{"formula": "Mn-Pt-Al compound Mn2Pt2Al", "sg": "I4/mmm, #139", "xc": "r²SCAN", "G [GPa]": 72, "Young's modulus of elasticity [GPa]": 184}
{"formula": "Th4Ge3N2", "sg": "C2/m, #12", "xc": "r²SCAN", "G [GPa]": 44, "Young's modulus of elasticity [GPa]": 110}